r2SCAN predicts that LaYAg in I4mm has an interband ε2 (0.5 eV) of 29, an interband ε2 (0.75 eV) of 32, an interband ε2 (1 eV) of 33, an interband ε2 (1.25 eV) of 26, an interband ε2 (1.5 eV) of 24 and an interband ε2 (2 eV) of 18.

r2SCAN gives Ga4Pd4Y3 in Immm a nearest neighbours (Pd–Ga) of 2.55 Å, a nearest neighbours (Y–Pd) of 2.98 Å and a nearest neighbours (Y–Ga) of 3.05 Å.

a learned potential predicts that amorphous Si88Sc12 oxide has a density of 2.301 g/cm³, a number density of 66.647 atoms/nm³ and a mean coordination of the cations of 4.125.

r2SCAN predicts that ZnPdZr in Cmcm has a width of hyperbolic range of 0.00 eV and a mean interband ε2 from 800 to 2500 nm of 35.

HSE12s gives a (10-10)-oriented surface of ZnTi6As2 in P-62m (t_film = 5.9 Å) a computed band gap of 0.00 eV.

r2SCAN predicts that HfBaN2 in P4/nmm (remark: without LO-TO splitting) has a top optical phonon of 717 cm-1.

r2SCAN predicts that UCrSe3 in Pnma has a vibrational free energy (50 K) of 24 meV/atom, a vibrational free energy (100 K) of 19 meV/atom, a vibrational free energy (200 K) of -5 meV/atom, a vibrational free energy (298 K) of -41 meV/atom, a vibrational free energy (600 K) of -193 meV/atom and a vibrational free energy (1000 K) of -454 meV/atom.

r²SCAN with HSE06 band edges gives substitutional Ni in Ge-I (remark: further charges may be stable) a zero phonon line (electron capture at charge 0) of 0.50 eV, a relaxation energy (electron capture at charge 0) of 0.14 eV, a mean phonon energy (electron capture at charge 0) of 22 meV, a lower bound on the Huang Rhys factor (electron capture at charge 0) of 6.4, a classical barrier to nonradiative capture (electron capture at charge 0) of 0.22 eV and an emission peak if radiative (electron capture at charge 0) of 0.36 eV.